First-principles data

1. Ba3Nb8O13 (space group I4/mmm): r2SCAN+rVV10 formation energy -2.7 eV per atom
2. Lu3O4I (space group P4/mmm): DFT (PBE) formation energy -3.0 eV per atom